DFT results

compound & symmetry & functional & net magnetic moment of the monolayer [μB per formula unit] & layer height h from lowest to highest nucleus [angstrom] & interlayer spacing in the crystal [angstrom] & shortest interlayer contact [angstrom] \\
\hline
Cr₂IrTe₆ & C2/m & r2SCAN+rVV10 & 5.12 & 3.36 & 5.86 & 3.60 \\
Ba₂NiP & Imm2 & r2SCAN+rVV10 & 0.98 & 3.66 & 8.04 & 4.80 \\